Al₂CuSc in P4/mmm, no. 123 by PBEsol (remark: without LO-TO splitting) => highest Γ-point phonon frequency 363 cm⁻¹
Mg2SnO4 in C2/m by HSE06 => V/N 11.7 Å^3/atom
TaV5Rh2 in P-4m2, -2% biaxial strain in the (001) plane by PBEsol => V/N 13.4 Å^3/atom
C₁₇H₂₆N₂O₉ in P1, no. 1 by r²SCAN+rVV10 shifted to the HSE06 gap => long-wavelength index of refraction 1.58, clamped-ion dielectric permittivity ε(∞) 2.50, refractive index n (λ = 589 nm) 1.59, zero-frequency electronic birefringence Δn(0) 0.065, birefringence at a wavelength of 589 nm 0.070, constringence 62
CGe₂NV₄ in P3̄m1, no. 164 by r²SCAN => net magnetization 0.00 μB per atom
AlCu₂InS₂Se₂ in P1, no. 1 by HSE06 => formation energy from the elements -0.75 eV/atom
Ag₆GaZn₆ in P6/mmm, no. 191 by r²SCAN => σ_abs/V for a small spherical nanoparticle in water at λ = 400–700 nm 11 μm²/μm³, σ_abs/V for a small spherical nanoparticle in water at λ = 700–1350 nm 2.4 μm²/μm³
Al₂Te₃ (dialuminum tritelluride) in Cc, no. 9 by perturbation theory (r²SCAN) => AMSET input high-frequency relative permittivity 7.0
AuBaBi₂ in Cmcm, no. 63 by r²SCAN+rVV10 => EFG tensor eigenvalue V_zz for Ba 1.19 ×10²¹ V/m², η of the EFG at Ba 0.50, Ba quadrupolar coupling magnitude 6.79 MHz, highest Ba NQR frequency 3.53 MHz
NiPtTaTi in P4mm, no. 99 by r²SCAN => PDOS(E_F) of titanium 3d orbitals per eV per atom of Ti 0.62, PDOS(E_F) of tantalum 5d orbitals per eV per atom of Ta 0.45, PDOS(E_F) of nickel 3d orbitals per eV per atom of Ni 0.36, PDOS(E_F) of platinum 5d orbitals per eV per atom of Pt 0.21
Pd₁₄Te in P1̄, no. 2 by r²SCAN => V/N 15.4 Å^3/atom
PtPd3Sb in C2/m by PBEsol => lattice constant a 8.971 Å, b-axis lattice constant 4.034 Å, lattice parameter c 8.812 Å